Q: What does r2SCAN+rVV10 give for C12H12CdI2N2 (C2/c, monoclinic)?
A: The volume of the unit cell (116 atoms) is 1419 Å³.

Q: What does r2SCAN+rVV10 give for Ta5Mo2 (C2/m)?
A: The volume of the unit cell (Z = 2) is 239.7 Å³.

Q: What does GGA-PBE give for Fe2 Na1 O4 Rb1 (C2, monoclinic)?
A: The volume of the unit cell is 495.4 Å³, the number of formula units Z is 4 and the volume per atom is 15.48 Å³.

Task: estimate the optB88-vdW result for Ir1 Mo2 Rh1 (P4/mmm, tetragonal).
Answer: volume of the unit cell (Z = 1) 59.56 Å³ and volume per atom 14.89 Å³

Q: What does r2SCAN meta-GGA give for Ge2 Mg1 O5 (C2/c, monoclinic)?
A: The volume of the unit cell (32 atoms) is 359.8 Å³ and the volume per atom is 11.24 Å³.

Q: What does r2SCAN meta-GGA give for tetragonal Ruddlesden-Popper Sr3Hf2O7 (I4/mmm)?
A: The volume of the unit cell is 352.8 Å³ and the number of formula units Z is 2.

Task: estimate the r2SCAN+rVV10 result for Cs2 S4 Sn1 (C2/m, monoclinic).
Answer: volume of the unit cell (28 atoms) 942.8 Å³ and volume per atom 33.67 Å³

Q: What does r2SCAN+rVV10 give for Al3 Ni2 (Immm, orthorhombic)?
A: The volume of the unit cell is 129.2 Å³ and the number of atoms in the cell is 10.